At the r2SCAN+rVV10 with HSE06 band edges level, the cubic YNiBi(100)/orthorhombic perovskite BaTiO3(100) heterojunction shows a hole barrier from YNiBi into BaTiO3 of 3.62 eV and an electron barrier from BaTiO3 into YNiBi of 0.33 eV.
At the r2SCAN+rVV10 with HSE06 band edges level, the cubic AlAs(110)/tetragonal Cu2S(100) heterojunction shows a hole barrier from AlAs into Cu2S of 0.202 eV and an electron barrier from Cu2S into AlAs of 0.865 eV.
In experiments on the interface of InSb with CdTe, the valence band offset is 0.87 eV (in size, (100) face, room temperature deposit, not ordered, abrupt interface, soft X-ray photoemission). At the HSE06 level, F-43m CdTe(110) on F-43m InSb(110) shows a hole barrier from CdTe into InSb of -0.76 eV.
At the r2SCAN+rVV10 with HSE06 band edges level, the orthorhombic ScAlO3(100)/cubic CdS(110) heterojunction shows a hole barrier from ScAlO3 into CdS of -1.90 eV and an electron barrier from CdS into ScAlO3 of 2.53 eV.
According to r2SCAN+rVV10 with HSE06 band edges, the tetragonal BaSrTi2O6(110) [perovskite (100)]/cubic KZnF3(100) heterojunction has a hole barrier from BaSrTi2O6 into KZnF3 of 2.13 eV and an electron barrier from KZnF3 into BaSrTi2O6 of -0.938 eV.
According to r2SCAN+rVV10 with HSE06 band edges, the rhombohedral KNdS2(10-14)/trigonal Te(10-10) heterojunction (remark: 4f levels left out) has a hole barrier from KNdS2 into Te of -1.28 eV and an electron barrier from Te into KNdS2 of 1.38 eV.
At the r2SCAN+rVV10 with dielectric-dependent hybrid r2SCAN band edges level, the tetragonal ZnGeAs2(100)/tetragonal Si3Ge(110) [diamond structure (100)] heterojunction, fit 2 (remark: not checked against measurements) shows a hole barrier from ZnGeAs2 into Si3Ge of 0.28 eV and an electron barrier from Si3Ge into ZnGeAs2 of 0.45 eV.
At the r2SCAN+rVV10 with HSE06 band edges level, Cmcm BaZnOS(010) on Fm-3m PbSe(100) shows a hole barrier from BaZnOS into PbSe of -1.59 eV and an electron barrier from PbSe into BaZnOS of 1.48 eV.
At the r2SCAN+rVV10 with HSE06 band edges level, the orthorhombic BaSiN2(010)/trigonal CaMg2Bi2(10-11) heterojunction shows a hole barrier from BaSiN2 into CaMg2Bi2 of -1.71 eV and an electron barrier from CaMg2Bi2 into BaSiN2 of 1.86 eV.
At the r2SCAN+rVV10 with HSE06 band edges level, the defect chalcopyrite ZnAl2Te4(100)/cubic GaAs(110) heterojunction shows a hole barrier from ZnAl2Te4 into GaAs of -0.899 eV and an electron barrier from GaAs into ZnAl2Te4 of -0.00853 eV.
At the r2SCAN+rVV10 with HSE06 band edges level, the scheelite ZrGeO4(001)/cubic Rb2TeCl6(100) heterojunction shows a hole barrier from ZrGeO4 into Rb2TeCl6 of -1.51 eV and an electron barrier from Rb2TeCl6 into ZrGeO4 of 1.24 eV.
According to r2SCAN+rVV10 with HSE06 band edges, the cubic MgS(100)/rosiaite-type PbSb2O6(10-12) heterojunction has a hole barrier from MgS into PbSb2O6 of 0.691 eV and an electron barrier from PbSb2O6 into MgS of 1.31 eV.
At the r2SCAN+rVV10 with HSE06 band edges level, the cubic CdSe(110)/chalcopyrite AgAlTe2(110) heterojunction, fit 3 (remark: this method missed its lab check) shows a hole barrier from CdSe into AgAlTe2 of -0.69 eV and an electron barrier from AgAlTe2 into CdSe of -1.26 eV.
According to r2SCAN+rVV10 with HSE06 band edges, the trigonal ZrSe2(0001)/hexagonal Si3N4(0001) heterojunction has a hole barrier from ZrSe2 into Si3N4 of 0.0802 eV and an electron barrier from Si3N4 into ZrSe2 of -4.86 eV.
According to r2SCAN+rVV10 with HSE06 band edges, the monoclinic SrBiO3(10-1)/cubic GaSb(110) heterojunction has a hole barrier from SrBiO3 into GaSb of -1.19 eV and an electron barrier from GaSb into SrBiO3 of -0.710 eV.
At the r2SCAN+rVV10 with HSE06 band edges level, Pm-3m KMgF3(100) on Cmce Bi2TeO6(010) shows a hole barrier from KMgF3 into Bi2TeO6 of -2.15 eV and an electron barrier from Bi2TeO6 into KMgF3 of 4.68 eV.
According to r2SCAN+rVV10 with HSE06 band edges, the defect chalcopyrite ZnAl2Se4(100)/hexagonal ZnO(11-20) heterojunction has a hole barrier from ZnAl2Se4 into ZnO of -1.13 eV and an electron barrier from ZnO into ZnAl2Se4 of -0.420 eV.
At the r2SCAN+rVV10 with HSE06 band edges level, the half-Heusler YPtSb(110)/cubic CdF2(110) heterojunction shows a hole barrier from YPtSb into CdF2 of 5.26 eV and an electron barrier from CdF2 into YPtSb of 0.676 eV.
At the HSE06 level, the tetragonal ZnSiAs2(110)/tetragonal AgGaS2(110) heterojunction, fit 2 (remark: this method missed its lab check) shows a hole barrier from ZnSiAs2 into AgGaS2 of 0.93 eV and an electron barrier from AgGaS2 into ZnSiAs2 of 0.34 eV.
According to r2SCAN+rVV10 with HSE06 band edges, the rhombohedral La4Ti3O12(10-14)/tetragonal CuBSe2(101) heterojunction has a hole barrier from La4Ti3O12 into CuBSe2 of -2.09 eV and an electron barrier from CuBSe2 into La4Ti3O12 of 0.0626 eV.
According to r2SCAN+rVV10 with HSE06 band edges, the cubic La2O3(110)/cubic CdS(110) heterojunction has a hole barrier from La2O3 into CdS of -0.929 eV and an electron barrier from CdS into La2O3 of 1.87 eV.
According to r2SCAN+rVV10 with HSE06 band edges, the t-HfO2(001)/cubic GaP(100) heterojunction has a hole barrier from HfO2 into GaP of -3.58 eV and an electron barrier from GaP into HfO2 of 0.51 eV.
According to r2SCAN+rVV10 with HSE06 band edges, the cubic RbCl(100)/monoclinic GdNbO4(110) heterojunction (remark: 4f levels left out) has a hole barrier from RbCl into GdNbO4 of -0.763 eV and an electron barrier from GdNbO4 into RbCl of 0.342 eV.
According to r2SCAN+rVV10 with dielectric-dependent hybrid r2SCAN band edges, the tetragonal ZnGeAs2(110)/tetragonal AgInS2(110) heterojunction (remark: not checked against measurements) has a hole barrier from ZnGeAs2 into AgInS2 of 1.10 eV and an electron barrier from AgInS2 into ZnGeAs2 of 0.32 eV.